Simulation summary

LaPt2GaSi (P4/nmm); r2SCAN; CIE 1976 lightness: 74; a* value: 4; CIELAB b*: 3; CIELAB chroma C*: 5
CaScGe (P4/nmm); r2SCAN; magnitude of e²qQ/h at the Sc site: 3.53 MHz; highest nuclear quadrupole resonance frequency of scandium: 0.755 MHz; electric field gradient V_zz at Ge: 1.48 ×10²¹ V/m²; asymmetry parameter of the electric field gradient at Ge: 0.00; magnitude of e²qQ/h at the Ge site: 7.03 MHz; highest nuclear quadrupole resonance frequency of germanium: 1.17 MHz